DFT results

| Formula | Symmetry | Case | Functional | Remark | Result |
|---|---|---|---|---|---|
| ordered Si<sub>0.5</sub>Ge<sub>0.5</sub> | P-6m2 | - | DFT-PBEsol | - | frequency of the lowest Γ-point optical mode (negative values denote imaginary frequencies) 60.21 cm-1 |
| Ag<sub>2</sub>O<sub>3</sub> (110) [Fdd2] on top of GeTe (111) [Fm-3m] | - | - | r2SCAN+rVV10 | - | work of separation 3.16 J/m^2; shortest interatomic distance across the interface 1.73 Å; interfacial dipole energy 1.66 eV |
| NbTaB<sub>3</sub> | Amm2 | (1,1) superlattice | r2SCAN-L | - | mean density of states in a window of roughly ±0.4 eV centred on E<sub>F</sub> 0.277 states/eV per atom |
| MnZnP<sub>2</sub>O<sub>7</sub> | P-1 | - | r2SCAN+U | - | energy above the ground-state hull 30 meV/atom; mass per unit volume 3.83 g/cm3 |
| Al<sub>2</sub>Mo<sub>3</sub>Nb<sub>2</sub>Ta | C2 | - | DFT-r2SCAN | - | mean density of states in a window of roughly ±0.2 eV centred on E<sub>F</sub> 0.896 states/eV per atom |
| SnIrNi<sub>2</sub> | P4/mmm | - | DFT-r2SCAN | - | on-site magnetic moment m_Ni 0.47 Bohr magnetons; on-site magnetic moment m_Ir 0.10 Bohr magnetons |
| C<sub>18</sub>H<sub>26</sub>Cl<sub>2</sub>N<sub>2</sub> | P-1 | - | r2SCAN+rVV10 | - | effective mass of electrons at an angle of 17° to the crystallographic b axis 4.2 m_e; electron mass in a direction 19° away from the perpendicular to the b–c plane 10 m_e |
| Bi<sub>3</sub>Ga<sub>3</sub>Y<sub>10</sub> | P-62m | - | DFT-r2SCAN | - | calculated band-gap energy 0.0 eV |
| Ba3CuTi2O8 | C2/m | - | DFT-r2SCAN | - | energy above the ground-state hull 76 meV/atom; E<sub>coh</sub> per atom 5.90 eV atom⁻¹; mass per unit volume 5.36 g/cm3 |
| 4H-AgI | P63mc | sheet, 3 layers | r2SCAN+D3(BJ) | - | surface IP 5.9 eV |
| Ti<sub>3</sub>Ga/amorphous HfSiO<sub>4</sub> | - | - | r2SCAN with HSE06 band edges | a learned potential made the glass; doubtful | hole injection barrier 4.91 eV |
| Sn<sub>2</sub>Pt<sub>5</sub>Ca | Immm | - | DFT-r2SCAN | - | electric field gradient V<sub>zz</sub> at Ca 2.13 ×10²¹ V/m²; EFG asymmetry parameter η at the Ca site 0.26; Ca NQCC (absolute value) 2.10 MHz; position of the highest-frequency peak in the calcium NQR spectrum 0.446 MHz; electric field gradient V<sub>zz</sub> at Sn 14.4 ×10²¹ V/m²; EFG asymmetry parameter η at the Sn site 0.58 |